Simulation summary

Crystal & Symmetry & Method & Remark & Result \\
\hline
DyAl₂Si₂ & P3̄m1, No. 164 & MS-B86bl & not the ground state & net moment 4.73 μB per formula unit \\
orthorhombic FeCo & Amm2 & DFT-PBEsol & - & magnetic moment 4.27 μB/formula unit \\
C14 Fe$_2$Mo & - & DFT-r2SCAN & - & total magnetic moment per formula unit 5.36 μB \\
CaMg2UN4 & I4/mmm & DFT-r2SCAN & - & total spin moment per formula unit 0.00 μB \\
AlTiO₂(BO₃) & P2₁/c, No. 14 & r2SCAN+U & - & net moment 0.00 μB per formula unit \\
orthorhombic AlCr$_3$B$_4$ & Pmmm & DFT-r2SCAN & the magnetic order is undecided & magnetic moment 0.00 μB/formula unit \\
RbGeCl3 & Ama2 & HSEsol & - & total magnetic moment 0.00 μB/formula unit \\
tetragonal CuUAs$_2$ & P4/nmm & DFT-HSE06 & other calculations of this phase find no net moment & total magnetic moment 2.21 μB per formula unit \\
orthorhombic Ni$_6$CoPt & Pmm2 & TPSS & another spin order may be lower & total magnetic moment per formula unit 5.98 μB \\
triclinic W$_{12}$Al$_7$AuO$_{48}$ & P1 & DFT-r2SCAN & - & total spin moment per formula unit 0.00 μB \\
rhombohedral La$_7$BBr$_{12}$ & R$\bar{3}$ & r2SCAN+rVV10 & - & net magnetic moment 0.00 μB/formula unit \\
monoclinic ScBiO$_4$ & P2/c & HSE06+D3 & - & total magnetic moment per formula unit 0.00 μB \\
Sc2Hf4TaN8 & I4/mmm & DFT-r2SCAN & - & magnetic moment 0.00 μB/formula unit \\
tetragonal CoLi$_2$Sr$_2$O$_2$S$_2$ & I4/mmm & DFT-HSE06 & another spin order may be lower & net magnetic moment per formula unit 2.68 μB \\
rock salt YbAs & - & r2SCAN+rVV10 & - & net moment 0.00 μB per formula unit \\
Cu5MoO4 & P4/mmm & DFT-r2SCAN & - & magnetic moment per formula unit 0.00 μB \\